Simulation summary

When N at the O position complexed with Ga at the In position in c-indium(III) oxide is calculated with HSE06 (remark: shallow levels aren't counted), the lowest stable charge is -1 e.